| Formula | Method | Remark | Result |
|---|---|---|---|
| CoAl/BP(110) interface | r²SCAN with HSE06 band edges | this method failed a lab check: a barrier's change between two contacts on one III–V crystal; this method failed a lab check: a barrier's change between two nitrides or other such compounds on Si or Ge | Φ_Bn 1.39 eV; Φ_Bp 0.56 eV |
| TaS2/4H-SiC(000-1) interface | r²SCAN with HSE06 band edges | this method failed its lab check | Φ_Bn 2.27 eV; Φ_Bp 0.86 eV |
| cubic MgPd(110) deposited on cubic Ge(110) | r²SCAN+rVV10 with HSE06 band edges | this method failed a lab check: a barrier's change between two metals on one substrate | Φ_Bn 0.644 eV; Φ_Bp 0.0270 eV |
| AgMg(110) coating on Si2N2O(110) (sinoite type) | r²SCAN+rVV10 with HSE06 band edges | - | Φ_Bn 2.96 eV |